Calculated properties

| formula | symmetry | system | theory | remark | result |
|---|---|---|---|---|---|
| CrFeGaC | P-3m1 | - | r2SCAN | - | formation energy from the elements 0.02 eV per atom |
| NaTbGeO₄ | Pnma | - | r2SCAN | - | formation energy from the elements -2.69 eV per atom |
| monoclinic AlNbO4 | C2/m | Ti on Nb's site | r²SCAN with HSE06 band edges | further charges may be stable | unpaired-spin count for q = 0 1; unpaired-spin count for q = -1 0.00 |
| KTi₂Cl₆ | C2/m | - | r²SCAN+SOC | - | orbital magnetic moment of titanium with spins along the b axis -0.018 μB; m_L(Ti) with the spin axis along [1 0 −0.69] -0.022 μB |
| cubic BaNbO₃ (110) on top of tetragonal CuInSe₂ (110) | - | - | r²SCAN+rVV10 | - | shortest distance across the interface 2.23 Å; potential step due to the interface dipole -1.07 eV |
| SnGeSe₂ | Pm | - | r²SCAN+rVV10 | - | net magnetization 0.00 μB per atom |
| SrV₃In₅ | P6/mmm | - | r2SCAN | - | crystallographic density D_x 6.54 g cm⁻³; energy relative to the most stable decomposition products 138 meV atom⁻¹; cohesive energy per atom 3.21 eV per atom; DOS at E_F 0.75 per eV per atom |
| RbNaIn2Br8 | I-4m2 | - | r²SCAN+rVV10 | - | m_e* (∥ ab) 0.52 mₑ; electron effective mass along c 0.32 mₑ |
| YbGa₆ | P4/nbm | - | r2SCAN | - | bare Drude plasma energy 4.59 eV; unscreened plasma energy (minimum over polarisation directions) 2.90 eV; lowest plasmon energy ħω_pl 13.87 eV; α_s (opaque sample) 37 %; visible light transmittance of a 10 nm film 13 %; hyperbolic spectral bandwidth Δ(ħω) 0.00 eV |
| LaPd₈Au₄ | I4/mmm | - | r2SCAN | - | real permittivity ε′ at 633 nm -0.70; optical dielectric constant (imaginary part, 633 nm) 21 |
| interstitial Cu at the Al₀.₂₅Ga₀.₇₅As/GaAs(001) interface | - | 0.78·10¹⁴ at./cm² | r2SCAN | - | E(solute at interface) − E(solute in bulk GaAs) -0.08 eV; E(solute at interface) − E(solute in bulk Al₀.₂₅Ga₀.₇₅As) 0.00 eV |
| W3Mo2Cr | Cmmm | - | r2SCAN | - | W 5d orbital occupancy per atom 4.8; centre of gravity of the occupied W 5d states with respect to the Fermi energy -3.08 eV; Mo 4d orbital occupancy per atom 5.3; centre of gravity of the occupied Mo 4d states with respect to the Fermi energy -3.08 eV; Cr 3d orbital occupancy per atom 5.2; centre of gravity of the occupied Cr 3d states with respect to the Fermi energy -2.23 eV |